{"compound": "neodymium zinc germanide (Nd2Zn6Ge3)", "space_group": "P-62m, No. 189", "method": "DFT (r2SCAN)", "EFG tensor eigenvalue Vzz for Ge [×10²¹ V/m²]": 3.44, "electric field gradient asymmetry η at the germanium nucleus": 0.29, "Ge quadrupolar coupling magnitude [MHz]": 16.3, "position of the highest-frequency peak in the germanium NQR spectrum [MHz]": 2.70}
{"compound": "KMg4SbBi2", "space_group": "P4/mmm", "system": "+2.4% uniaxial strain along [001]", "method": "WC", "atomic volume [Å³ per atom]": 31.6}
{"compound": "Ca-Pd-Bi compound Ca3Pd8Bi", "space_group": "R3m, No. 160", "method": "DFT (r2SCAN)", "occupation n_4d per Pd atom": 9.5, "barycentre of the filled part of the Pd 4d band referenced to the Fermi energy [eV]": -2.74, "occupation n_6s per Bi atom": 1.9, "barycentre of the filled part of the Bi 6s band referenced to the Fermi energy [eV]": -11.10, "occupation n_6p per Bi atom": 3.4, "barycentre of the filled part of the Bi 6p band referenced to the Fermi energy [eV]": -3.50}
{"compound": "La4CO3", "space_group": "Cmmm, No. 65", "method": "hybrid DFT (HSE06)", "calculated VBM–CBM gap [eV]": 0.00}
{"compound": "monoclinic Nb6C5", "space_group": "C2/m, No. 12", "method": "DFT (r2SCAN)", "remark": "metallic, and in good metals electrons carry most of the heat", "electronic thermal conductivity from the Wiedemann–Franz law at room temperature [W/(m·K)]": 21, "B/G": 1.47, "longitudinal speed of sound [km/s]": 7.88, "sound velocity vT (shear mode) [km/s]": 4.70, "vm [km/s]": 5.20, "θ_Debye [K]": 673, "minimum lattice thermal conductivity [W/(m·K)]": 1.8}
{"compound": "NbS", "space_group": "P-6m2", "method": "DFT (r2SCAN)", "remark": "the crystal is unstable", "energy liberated by reaction with solid Al [eV per Al atom]": 2.19}
{"compound": "cubic antiperovskite Na3OI", "method": "r2SCAN shifted to the HSE06 gap", "RI (long-wavelength limit)": 1.81, "electronic contribution to the dielectric constant": 3.28, "real refractive index (589 nm)": 1.87, "νd": 20, "absorption threshold for vertical transitions at α = 1 μm⁻¹ [eV]": 3.50, "calculated absorption threshold measured from the band-gap energy [eV]": 0.02}
{"compound": "Y2RuPt", "space_group": "P4/mmm", "method": "DFT (r2SCAN)", "imaginary part of the interband dielectric function at 0.5 eV": 84, "imaginary part of the interband dielectric function at 0.75 eV": 48, "imaginary part of the interband dielectric function at 1 eV": 30, "imaginary part of the interband dielectric function at 1.25 eV": 20, "imaginary part of the interband dielectric function at 1.5 eV": 14, "imaginary part of the interband dielectric function at 2 eV": 11}
{"compound": "α-Sn", "space_group": "Fd-3m, No. 227", "method": "DFT (r2SCAN)", "density of states N(E) averaged over approximately EF ± 0.2 eV [states/eV per atom]": 0.030}
{"compound": "SnBi2PbO6", "space_group": "R3", "method": "DFT (r2SCAN)", "calculated direct band gap [eV]": 2.374}
{"compound": "NaSi3As3", "space_group": "Pbam, No. 55", "method": "r2SCAN shifted to the HSE06 gap", "RI (long-wavelength limit)": 2.98, "electronic contribution to the dielectric constant": 8.91, "real refractive index (589 nm)": 3.44, "long-wavelength refractive-index anisotropy": 0.246, "Δn at 589 nm": 0.313, "absorption threshold for vertical transitions at α = 1 μm⁻¹ [eV]": 2.26}
{"compound": "lanthanum iron silicide (LaFeSi)", "space_group": "P4/nmm, No. 129", "system": "(100) plane strained biaxially by -3%", "method": "r2SCAN+SOC", "atomic volume [Å³ per atom]": 19.2}
{"compound": "lanthanum silver tin sulfide (La3AgSnS7)", "space_group": "P63, No. 173", "method": "DFT (r2SCAN)", "normalized first moment of the occupied Sn 5s projected density of states about the VBM [eV]": -8.29, "occupation n_5p per Sn atom": 2.0, "occupation n_3p per S atom": 4.7, "normalized first moment of the occupied S 3p projected density of states about the VBM [eV]": -2.03}
{"compound": "Ta-Pt-Al compound TaPt5Al", "space_group": "P4/mmm, No. 123", "method": "DFT (r2SCAN)", "shear modulus [GPa]": 105, "elastic modulus [GPa]": 272}
{"compound": "rubidium bismuth sulfide (RbBiS2)", "space_group": "R-3m, No. 166", "method": "r2SCAN+rVV10", "EFG tensor eigenvalue Vzz for Rb [×10²¹ V/m²]": -5.81, "electric field gradient asymmetry η at the rubidium nucleus": 0.00, "Rb quadrupolar coupling magnitude [MHz]": 18.8, "position of the highest-frequency peak in the rubidium NQR spectrum [MHz]": 9.38, "EFG tensor eigenvalue Vzz for Bi [×10²¹ V/m²]": 2.83, "electric field gradient asymmetry η at the bismuth nucleus": 0.00}
{"compound": "GePH", "space_group": "Cmc21, No. 36", "method": "r2SCAN+rVV10", "energy above the ground-state hull [meV per atom]": 72, "crystal binding energy relative to isolated atoms [eV per atom]": 3.26, "density [g/cm3]": 3.36}
{"compound": "Ca8As5At", "space_group": "I-4, No. 82", "method": "r2SCAN+rVV10", "EFG tensor eigenvalue Vzz for At [×10²¹ V/m²]": 5.61, "electric field gradient asymmetry η at the astatine nucleus": 0.00}
{"compound": "Ca3Ge2P4", "space_group": "P21/c, No. 14", "system": "N_P, Wyckoff position 4e (0.04, 0.69, 0.22), at the chemical potential limit most favorable to the defect", "method": "r2SCAN with HSE06 band edges", "E_form at the VBM (q = +2) [eV]": 2.37, "E_form at the VBM (q = 0) [eV]": 1.45, "E_form at the VBM (q = -1) [eV]": 3.26, "E_form at the VBM (q = -2) [eV]": 4.53}
{"compound": "Ni-Rh-Ir compound Ni2Rh3Ir2", "space_group": "P-1, No. 2", "method": "DFT (r2SCAN)", "average partial charge on nickel by Bader partitioning [e]": 0.24, "average partial charge on rhodium by Bader partitioning [e]": -0.02, "average partial charge on iridium by Bader partitioning [e]": -0.21}
{"compound": "Ba-Ca-Al-Sn compound Ba2Ca3Al5Sn", "space_group": "P-6m2, No. 187", "method": "DFT (r2SCAN)", "Al–Al nearest-neighbor distance [angstrom]": 2.69, "shortest Ca–Al bond length [angstrom]": 3.32, "shortest Ca–Sn bond length [angstrom]": 3.32, "shortest Ba–Al bond length [angstrom]": 3.55}
{"compound": "RbEuI3", "space_group": "Cmcm", "method": "r2SCAN+rVV10", "energy above the ground-state hull [meV per atom]": 0.0, "crystal binding energy relative to isolated atoms [eV per atom]": 3.34, "density [g/cm3]": 4.73, "ΔEf with SOC [eV per atom]": -1.800}
{"compound": "PtAl6Si2", "space_group": "P-62m", "method": "rSCAN", "remark": "doubtful: it includes the strain energy of another functional's geometry", "ΔEf [eV per atom]": -0.26}
{"compound": "Ga2AuMg3YGd2", "space_group": "Amm2, No. 38", "method": "DFT (r2SCAN)", "N_5d(EF) of Gd in states/(eV·Gd atom)": 0.57, "N_4f(EF) of Gd in states/(eV·Gd atom)": 0.024, "N_4d(EF) of Y in states/(eV·Y atom)": 0.65, "N_5d(EF) of Au in states/(eV·Au atom)": 0.027, "N_4s(EF) of Ga in states/(eV·Ga atom)": 0.010, "N_4p(EF) of Ga in states/(eV·Ga atom)": 0.40}
{"compound": "yttrium tungsten boride (Y3WB7)", "space_group": "Cmcm, No. 63", "method": "HSE06 with spin–orbit coupling", "equilibrium electron-hole pair density of the undoped crystal at room temperature [per cm³]": 2e+20, "equilibrium electron-hole pair density of the undoped crystal at 600 K [per cm³]": 3.3e+20, "equilibrium electron-hole pair density of the undoped crystal at 900 K [per cm³]": 5.2e+20}